* 1T-NiTe<sub>2</sub>: DFT-LDA volume of the conventional unit cell 64.27 Å³, number of atoms in the cell 3
* MoCoNi<sub>2</sub>Si<sub>5</sub> (Imm2, no. 44): r²SCAN volume of the conventional unit cell 239.5 Å³, number of atoms in the cell 18
* Co<sub>3</sub>NiTe<sub>4</sub> (P2/m, no. 10): GGA-PBE volume of the conventional unit cell (8 atoms) 142.5 Å³, volume per atom 17.81 Å³
* AgAuCF<sub>6</sub> (P6<sub>3</sub>mc, no. 186): r2SCAN+rVV10 volume of the conventional unit cell (18 atoms) 280.6 Å³
* CsRb<sub>3</sub>Na<sub>2</sub>O<sub>6</sub> (Pmm2, no. 25): MACE-MPA-0 (machine-learned potential) volume of the conventional unit cell 527.8 Å³, number of atoms in the cell 24
* FeRhCu<sub>2</sub> (P4/mmm, no. 123): PET-OMat-S (machine-learned potential) volume of the conventional unit cell (Z = 1) 50.52 Å³, volume per atom 12.63 Å³
* Bi<sub>6</sub>MoO<sub>12</sub> (R-3, no. 148): r2SCANh volume of the conventional unit cell (hexagonal axes) 876.7 Å³, number of atoms in the cell 57
* SmWN3 (Pna21): HSE volume of the conventional unit cell (Z = 4) 246.0 Å³
* Ga<sub>2</sub>AlP<sub>3</sub> (I-4m2, no. 119): GGA-PBEsol volume of the conventional unit cell (Z = 2) 242.8 Å³
* NaPSSe (R3m, no. 160): GGA-PBE volume of the conventional unit cell (hexagonal axes) 245.4 Å³, number of atoms in the cell 12, volume per atom 20.45 Å³
* Y3ZrIr8 (R3m): r²SCAN volume of the conventional unit cell (hexagonal axes, 36 atoms) 632.5 Å³, volume per atom 17.57 Å³
* KBa<sub>2</sub>Br<sub>5</sub> (P2<sub>1</sub>/c, no. 14): r²SCAN volume of the conventional unit cell (32 atoms) 1158 Å³
* SnSiO4 (C2221): SevenNet-l3i5 (machine-learned potential) volume of the conventional unit cell 420.0 Å³, number of formula units Z 4, volume per atom 17.50 Å³
* MgOsSi (Pnma, no. 62): r²SCAN volume of the conventional unit cell 185.4 Å³, number of formula units Z 4
* La8P4SeS2 (C2/m): GGA-PBEsol volume of the conventional unit cell 827.2 Å³, number of atoms in the cell 30
* Sc<sub>5</sub>Ni<sub>4</sub>Ge<sub>6</sub> (Immm, no. 71): r²SCAN volume of the conventional unit cell 483.9 Å³, number of formula units Z 2
* Si<sub>2</sub>Ge<sub>3</sub> (R-3m, no. 166): GGA-PBEsol volume of the conventional unit cell (hexagonal axes) 648.3 Å³, number of formula units Z 6, volume per atom 21.61 Å³
* EuPt2Si2 (I4/mmm): r²SCAN volume of the conventional unit cell 178.0 Å³, number of atoms in the cell 10
* CrNi<sub>7</sub> (P-6m2, no. 187): r²SCAN volume of the conventional unit cell 86.88 Å³, number of atoms in the cell 8, volume per atom 10.86 Å³
* Sr<sub>4</sub>TaP (F-43m, no. 216): r²SCAN volume of the conventional unit cell (Z = 16) 3393 Å³, volume per atom 35.34 Å³
* HfTi<sub>4</sub>C<sub>5</sub> (I4/mmm, no. 139): r²SCAN volume of the conventional unit cell 213.2 Å³, number of formula units Z 2
* ZnPo (P63mc): r2SCAN+rVV10 volume of the conventional unit cell (4 atoms) 124.4 Å³
* InTaSe<sub>4</sub> (Cmmm, no. 65): GGA-PBE volume of the conventional unit cell 321.2 Å³, number of atoms in the cell 12, volume per atom 26.77 Å³
* Cd<sub>2</sub>SiS<sub>4</sub> (I-42m, no. 121): HSE volume of the conventional unit cell 349.9 Å³, number of atoms in the cell 14, volume per atom 24.99 Å³